Compound, Space group, Case, Functional, Remark, Result, lab value
wurtzite GaN, P63mc, interstitial W, r2SCAN with HSE06 band edges, further charges may be stable, trap level E_t − E_v (4+/5+) 0.29 eV; trap depth E_c − E_t (4+/5+) 2.91 eV; trap level E_t − E_v (3+/4+) 1.29 eV; trap depth E_c − E_t (3+/4+) 1.91 eV; trap level E_t − E_v (2+/3+) 1.49 eV; trap depth E_c − E_t (2+/3+) 1.71 eV, -
Sr2GaGeN, P21/m, C on N's site, hybrid DFT (HSE06), -, trap level E_t − E_v (1−/0) 0.14 eV; trap depth E_c − E_t (1−/0) 0.36 eV, -
Te2O3F2, "P-1, No. 2", "V(Te), atomic position 2i: 0.12, 0.4, 0.22", hybrid DFT (HSE06), -, trap level E_t − E_v (4−/0) 2.17 eV; trap depth E_c − E_t (4−/0) 2.49 eV, -
BN, F-43m, C on B's site next to S on N's site, hybrid DFT (HSE06), C_B–S_N(0) can rearrange into a lower defect; C_B–S_N can rearrange into a lower defect, trap level E_t − E_v (0/1+) 4.19 eV; trap depth E_c − E_t (0/1+) 1.60 eV, -
Zn3P2S8, P-4n2, "S vacancy, site 8i at 0.03 0.24 0.37", hybrid DFT (HSE06), further charges may be stable, trap level E_t − E_v (1+/2+) 0.40 eV; trap depth E_c − E_t (1+/2+) 3.06 eV; trap level E_t − E_v (0/1+) 0.63 eV; trap depth E_c − E_t (0/1+) 2.82 eV, -
YScO2Se, "P21/m, No. 11", V(Se), hybrid DFT (HSE06), further charges may be stable, trap level E_t − E_v (1+/2+) 1.70 eV; trap depth E_c − E_t (1+/2+) 1.54 eV; trap level E_t − E_v (0/1+) 2.40 eV; trap depth E_c − E_t (0/1+) 0.85 eV, -
Ag2Cd3P10, "R3m, No. 160", "V(Ag), 3a (0, 0, 0)", hybrid DFT (HSE06), further charges may be stable, trap level E_t − E_v (1−/1+) 0.44 eV; trap depth E_c − E_t (1−/1+) 1.09 eV, -
monoclinic hafnium(IV) oxide, "P21/c, No. 14", Al(Hf)–V(O) complex, DFT (r2SCAN), -, trap level E_t − E_v (1+/2+) -0.12 eV; trap level E_t − E_v (0/1+) 3.48 eV; trap level E_t − E_v (1−/0) 3.83 eV; trap level E_t − E_v (2−/1−) 4.74 eV, -
alpha-quartz silicon(IV) oxide, -, Zr(Si)–K(i) complex, DFT (r2SCAN), the host may rearrange around Zr_Si–K_i(-1); Zr_Si–K_i(-1) may not be converged, trap level E_t − E_v (1−/1+) 5.60 eV, -
Ca2ZnN2, "I4/mmm, No. 139", Ca(i), r2SCAN with HSE06 band edges, further charges may be stable, trap level E_t − E_v (1+/2+) 0.68 eV; trap depth E_c − E_t (1+/2+) 0.97 eV; trap level E_t − E_v (0/1+) 1.47 eV, -
NaSmSe2, R-3m, Se vacancy, r2SCAN+rVV10 with HSE06 band edges, further charges may be stable; 4f levels left out, trap level E_t − E_v (1+/2+) 1.57 eV; trap depth E_c − E_t (1+/2+) 0.97 eV, -
monoclinic zirconium(IV) oxide, "P21/c, No. 14", Si(Zr)–Y(Zr) complex, hybrid DFT (HSE06), some electrons of Si_Zr–Y_Zr(-3) may be the host's own, trap level E_t − E_v (3−/1−) 5.07 eV; trap depth E_c − E_t (3−/1−) 0.13 eV, -
RbBe2P3O10, "C2/c, No. 15", "V(O), 8f site, fractional coordinates 0.2, 0.12, 0.6", r2SCAN with HSE06 band edges, further charges may be stable, trap level E_t − E_v (0/2+) 2.32 eV; trap depth E_c − E_t (0/2+) 5.28 eV, -
beta-trisilicon tetranitride, -, Pd(Si), r2SCAN with HSE06 band edges, -, trap level E_t − E_v (1−/0) 1.85 eV; trap depth E_c − E_t (1−/0) 3.92 eV; trap level E_t − E_v (2−/1−) 2.93 eV; trap depth E_c − E_t (2−/1−) 2.84 eV, -
CaAgSb, Pnma, Li on Ca's site, r2SCAN with HSE06 band edges, "Its formation energy is below zero at every Fermi level, so either the crystal takes up this defect in bulk, or a competing phase that would limit it isn't listed", trap level E_t − E_v (1−/0) 0.01 eV; trap depth E_c − E_t (1−/0) 0.41 eV, -
thorium nitride bromide, "P4/nmm, No. 129", O(Br), r2SCAN+rVV10 with HSE06 band edges, -, trap level E_t − E_v (1−/1+) 1.06 eV; trap depth E_c − E_t (1−/1+) 2.56 eV, -
α-aluminum(III) oxide, "R-3c, No. 167", N(O)–V(O) complex, DFT (r2SCAN), at or just beyond a band edge in HSE06, trap level E_t − E_v (3−/1−) 7.51 eV, -
CoPSe, Pbca, P vacancy, r2SCAN with HSE06 band edges, -, trap level E_t − E_v (2−/1−) 0.81 eV; trap depth E_c − E_t (2−/1−) 0.65 eV, -
Ca2Bi2Se5, "P-3m1, No. 164", "Bi(Se), Wyckoff position 2d (1/3, 2/3, 0.41)", DD-RSH-CAM, -, trap level E_t − E_v (1−/3+) 0.68 eV; trap depth E_c − E_t (1−/3+) 0.85 eV, -
CsHoCdTe3, "Cmcm, No. 63", Cd(Cs), r2SCAN+rVV10 with HSE06 band edges, 4f levels left out, trap level E_t − E_v (1−/0) 0.90 eV; trap depth E_c − E_t (1−/0) 1.29 eV, -
chalcopyrite silver thioaluminate, -, Si(Al), DD-RSH-CAM, -, trap level E_t − E_v (1−/1+) 3.38 eV; trap depth E_c − E_t (1−/1+) 0.47 eV, -
Cd3ZnO4, "Pmn21, No. 31", O(i), hybrid DFT (HSE06), -, trap level E_t − E_v (0/1+) 0.77 eV; trap depth E_c − E_t (0/1+) 0.53 eV, -
Cu2SiTe3, "Cc, No. 9", "Mg(Cu), 4a (0, 0.09, 0)", r2SCAN+rVV10 with HSE06 band edges, -, trap level E_t − E_v (0/1+) 0.84 eV; trap depth E_c − E_t (0/1+) 0.03 eV, -
brownmillerite Sr2In2O5, -, In(Sr), hybrid DFT (HSE06), -, trap level E_t − E_v (0/1+) 2.28 eV; trap depth E_c − E_t (0/1+) 0.03 eV, -
bixbyite diindium trioxide, "Ia-3, No. 206", Al(In)–Mg(In) complex, PBE0, -, trap level E_t − E_v (1−/0) 1.33 eV, -
thorium nitride iodide, "P4/nmm, No. 129", Te(I), hybrid DFT (HSE06), -, trap level E_t − E_v (0/3+) 0.72 eV; trap depth E_c − E_t (0/3+) 3.00 eV; trap level E_t − E_v (1−/0) 1.01 eV; trap depth E_c − E_t (1−/0) 2.70 eV, -
SrIn2O4, Pnma, interstitial H, hybrid DFT (HSE06), -, trap level E_t − E_v (0/1+) 3.46 eV; trap depth E_c − E_t (0/1+) 0.02 eV, -
wurtzite gallium monoarsenide, "P63mc, No. 186", Sn(Ga), hybrid DFT (HSE06), -, trap level E_t − E_v (0/1+) 1.34 eV; trap depth E_c − E_t (0/1+) 0.00 eV, "GaAs (F-43m): defect level below the conduction band = 0.006 eV (for Sn, shallow donor), defect level below the conduction band = 0.00582 eV (for Sn, donor, Ga site)"
chalcopyrite CdSiSb2, -, In(Cd), r2SCAN+rVV10 with HSE06 band edges, -, trap level E_t − E_v (0/1+) 0.93 eV; trap depth E_c − E_t (0/1+) 0.00 eV, -
Ba3Sb2S7, "C2/c, No. 15", "N(S), 8f site, fractional coordinates 0.05, 0.25, 0.18", r2SCAN+rVV10 with HSE06 band edges, -, trap level E_t − E_v (0/1+) 0.87 eV; trap depth E_c − E_t (0/1+) 1.91 eV; trap level E_t − E_v (1−/0) 1.86 eV; trap depth E_c − E_t (1−/0) 0.92 eV, -
LaV3O9, "P21/m, No. 11", La(i), r2SCAN with HSE06 band edges, further charges may be stable, trap level E_t − E_v (2+/3+) 2.68 eV; trap depth E_c − E_t (2+/3+) 1.52 eV, -
amorphous InGaZnO4, -, "Se on In's site, mean over sites", hybrid DFT (HSE06), this method failed its lab check; a learned potential made the glass; often metastable, trap level E_t − E_v (0/1+) 3.32 eV; trap depth E_c − E_t (0/1+) -0.63 eV, -